We ran r²SCAN on CuMn3N4 (I4/mmm, No. 139) and found that its calculated E_g is 0.0 eV.